Calculated properties

| compound | symmetry | case | method | remark | result |
|---|---|---|---|---|---|
| CrNi | P4/mmm | - | DFT-HSE06 | - | lowest zone-centre optic mode frequency (negative when imaginary) 183.3 cm⁻¹ |
| CaAu5In2 | Immm | - | DFT-r2SCAN | - | real part of the dielectric function at 633 nm -17; imaginary relative permittivity (2nk) at 633 nm 16 |
| Eu2B5O9Br | Pnn2 | - | DFT-r2SCAN | - | normalized volume derivative of the magnetic moment, (V/M)(dM/dV) 0.00; inverse volume compressibility 74.9 GPa |
| LiMg2GeP3 | Cc | - | TASK | - | calculated smallest vertical gap minus fundamental gap at the TASK level 0.13 eV |
| amorphous Ge54Si26Ti20 oxide | - | - | r²SCAN+rVV10 | a learned potential made the glass; this method failed its lab check; its conductivities tend to be low | κ_AF at 600 K 0.783 W/m·K |
| WAl5 | P6_322 | (11-20)-oriented surface, terminated by 3 Al over W2Al4 | DFT-r2SCAN | - | work function 4.25 eV |
| Y4Ir3Ga | Pmm2 | - | DFT-r2SCAN | - | absorption cross section per unit volume of a small sphere in water from 400 to 700 nm 15 μm²/μm³; absorption cross section per unit volume of a small sphere in water from 700 to 1350 nm 4.2 μm²/μm³ |
| YAuSi | Pmmm | - | DFT-r2SCAN | - | absorption cross section per unit volume of a small sphere in water from 400 to 700 nm 16 μm²/μm³; absorption cross section per unit volume of a small sphere in water from 700 to 1350 nm 8.4 μm²/μm³ |
| NaV2O4 | C2/c | - | r²SCAN with spin–orbit coupling | - | magnetization due to electron spin 0.42 T |
| ZrMnGe | I4/mmm | (1 0 0)-oriented surface, 11.3 Å film | DFT-HSE06 | doubtful: it includes the strain energy of another functional's geometry | specific surface energy 1.96 J m-2 |
| TlVO2(SO4)·3H2O | P2_1 | - | DFT-r2SCAN | - | electron density-of-states effective mass 8.2 m₀; effective conduction band density of states (300 K) 5.9e+20 cm^-3; gap to the next-higher conduction band 0.00 eV; hole effective mass m_h* 8.8 m₀; density of states effective mass of holes 10 m₀; effective valence band density of states (300 K) 8.3e+20 cm^-3 |
| BaAlAu2Ga | I-4m2 | on the lattice of BaMgAu2Ga | HSE12 | - | mean density of states in a window of roughly ±0.2 eV centred on E_F 0.395 states/eV per atom |
| Cu2MnGaTe4 | I-42m | - | r²SCAN+rVV10 | - | C11 66.5 GPa; C12 50.2 GPa; C13 47.2 GPa; C33 66.4 GPa; C44 19.6 GPa; C66 22.0 GPa |
| interfacial bismuth impurity on germanium lattice sites, NiGe(001) on Ge(001) | - | 1.03×10¹⁴ per cm² | DFT-r2SCAN | the contact is strongly strained; the reference site may not be converged; an idealized interface; this method failed its lab check | segregation energy relative to bulk germanium -1.44 eV; interfacial segregation energy relative to bulk NiGe -1.37 eV; transfer energy from bulk Ge to bulk NiGe -0.07 eV |
| InAl3As4 | I-42m | - | DFT-r2SCAN | - | crystal density 4.267 g cm⁻³; mean nearest-neighbor separation 2.478 angstrom; cell length a 5.780 angstrom; unit-cell parameter c 11.54 angstrom; mean As-site bond distance (CN = 4) 2.504 angstrom |
| Hf3Co8Pd | R3m | - | DFT-r2SCAN | - | mean atoms-in-molecules (AIM) charge on Hf 1.53 e; mean atoms-in-molecules (AIM) charge on Co -0.48 e; mean atoms-in-molecules (AIM) charge on Pd -0.75 e |